formula; symmetry; case; measured; method; remark; result
Ag1 I1 O2 Sr2; R-3m; on the lattice of Sr2AgO2Br; -; HSE06+BSE; -; "ground-state direct-exciton binding energy 0.789 eV; lowest optically allowed excitonic transition energy 3.122 eV; strong-absorption onset (α = 10 μm⁻¹) 3.326 eV; optical reflectivity at a wavelength of 589 nm 15.72 %; n(589 nm) 2.314"
anatase HfO2; -; -; HfO2 (phase not stated): refractive index = 1.95 (infrared); HSE06+BSE; -; "ground-state direct-exciton binding energy 0.563 eV; lowest optically allowed excitonic transition energy 5.810 eV; n at 589 nm including e–h interaction 2.072"
Br1 Cs1 F2; R-3m; +1.5% biaxial strain in the (0001) plane; -; HSE06+BSE; -; "ground-state direct-exciton binding energy 3.133 eV; lowest optically allowed excitonic transition energy 3.554 eV"
As1 O4 Yb1; I41/amd; +3% uniaxial strain along [001]; -; HSE06+BSE; -; "ground-state direct-exciton binding energy 0.748 eV; n at 589 nm including e–h interaction 1.914"
Ba1 H6 Ir1 Na1; F-43m; -; -; HSE06+BSE; -; "ground-state direct-exciton binding energy 1.099 eV; n at 589 nm including e–h interaction 2.142"
Al2 F10 Ge1 Pb1; C2; on the lattice of PbGeGa2F10; -; HSE06+BSE; -; "ground-state direct-exciton binding energy 1.631 eV; lowest optically allowed excitonic transition energy 4.810 eV; n at 589 nm including e–h interaction 1.690"
Al1 Ba3 F1 O4; I4/mcm; -; -; HSE06+BSE; -; "ground-state direct-exciton binding energy 0.643 eV; n at 589 nm including e–h interaction 1.968"
Ag1 B1 O2; I-42d; -; -; HSE06+BSE; -; "ground-state direct-exciton binding energy 0.469 eV; n at 589 nm including e–h interaction 2.102"
Be1 C4 Mg3 N8; I222; -; -; HSE06+BSE; -; "ground-state direct-exciton binding energy 1.274 eV; n at 589 nm including e–h interaction 1.823"
zircon-type HfSiO4; -; -1% uniaxial strain along [001]; -; HSE06+BSE; doubtful: the k-points may have missed a band edge, or a crossing of bands; ground-state direct-exciton binding energy 1.077 eV
F14 Nb1 Sr2 Ta1; Pm; -1.5% biaxial strain in the (001) plane; -; HSE06+BSE; -; "ground-state direct-exciton binding energy 3.025 eV; lowest optically allowed excitonic transition energy 5.545 eV; n at 589 nm including e–h interaction 1.637"
Ge1 O2; Ama2; -; Ge1 O2 (phase not stated): refractive index = 2.016 (at 589 nm, 6-coordinate polymorph); HSE06+BSE; -; "ground-state direct-exciton binding energy 1.205 eV; lowest optically allowed excitonic transition energy 4.656 eV; n at 589 nm including e–h interaction 1.700"
Li2LaAlO4; I-42m; +2.4% biaxial strain in the (110) plane, other dimensions held; -; HSE06+BSE; doubtful; "ground-state direct-exciton binding energy 0.986 eV; lowest optically allowed excitonic transition energy 5.642 eV; n at 589 nm including e–h interaction 1.963"
Al4 In1 N5; R-3m; at 8 GPa; -; HSE06+BSE; -; "ground-state direct-exciton binding energy 0.323 eV; n at 589 nm including e–h interaction 2.367"
bromellite (BeO); -; -2.25% uniaxial strain along [0001]; "unstrained BeO (bromellite (wurtzite type), P63mc): refractive index = 1.719 (at 589 nm); unstrained BeO (wurtzite, P63mc): exciton binding energy = 175 meV"; HSE06+BSE; -; "ground-state direct-exciton binding energy 0.665 eV; lowest optically allowed excitonic transition energy 8.935 eV; n at 589 nm including e–h interaction 1.790"
As1 Lu2 O8 P1; I-4m2; -; -; HSE06+BSE; doubtful; "ground-state direct-exciton binding energy 0.866 eV; n at 589 nm including e–h interaction 1.882"